First-principles data

With r²SCAN, we obtain for MgFePd2 (P4/mmm) a unit cell volume of 59.64 Å³, a number of atoms in the cell of 4 and a volume per atom of 14.91 Å³.
Calculations on F<sub>6</sub>NaSb (Fm-3m) with PBE yield a cell volume of 616.3 Å³, a number of formula units Z of 4 and a volume per atom of 19.26 Å³.
Calculations on TiVB6 (Cm) with r²SCAN yield a unit cell volume (Z = 2) of 129.1 Å³ and a volume per atom of 8.068 Å³.
Calculations on Co<sub>5</sub>Ni<sub>2</sub> (C2/m) with r²SCAN yield a unit cell volume of 149.2 Å³ and a number of atoms in the cell of 14.
Calculations on Al<sub>2</sub>SSe (P-6m2) with PBE+D3(BJ) yield a unit-cell volume (8 atoms) of 183.8 Å³.
With LDA, we obtain for Ga₄Te₂SeS (#156) a cell volume (8 atoms) of 206.1 Å³.
Calculations on Sr4Al5Sn (Amm2) with r²SCAN yield a volume of the unit cell (20 atoms) of 616.6 Å³ and a volume per atom of 30.83 Å³.
With r²SCAN+rVV10, we obtain for CsPaAs2 (R-3m) a unit cell volume (hexagonal axes, 12 atoms) of 393.1 Å³ and a volume per atom of 32.76 Å³.
With r²SCANh, we obtain for Ca10Ge16B6O51 (Pba2) a unit cell volume of 1871 Å³ and a number of atoms in the cell of 166.
With r²SCAN+rVV10, we obtain for LiInS2 (R-3m) a cell volume (hexagonal axes) of 222.4 Å³ and a number of formula units Z of 3.
Calculations on Ba<sub>3</sub>O<sub>9</sub>Ru<sub>2</sub>Zn (P-3m1) with PBEsol yield a volume of the unit cell (15 atoms) of 190.9 Å³ and a volume per atom of 12.73 Å³.
Calculations on Bi2Zr2O7 (Fd-3m) with HSE06 yield a unit cell volume (88 atoms) of 1223 Å³.